[r²SCAN+rVV10 with independent particles and HSE06's gap, where absorption reaches 1 per μm] LiCu4B10C10N10I5 (#1), gap: HSE06, wavelength: 589, thickness: 500: photon energy at which the absorption coefficient reaches 1 μm⁻¹ = 0.85 eV